Computed values

Ti0.25Sn0.75S2 [Fd-3m], substitutionally disordered alloy | r²SCAN | heat of formation: -0.70 eV/atom
Ba12Zn6Al [Im-3] | r²SCAN | bulk elastic modulus: 14 GPa